Simulation summary

Calculations on beta-Li3TaO4 (+2% strain applied along the [001] axis) with DFT (PBEsol) (remark: doubtful) yield a CBM effective mass of 1.57 m_e.

With GLLB-SC, we obtain for CsZnCoH6 (P312) (at a pressure of 3 GPa) a CBM effective mass of 0.85 m_e.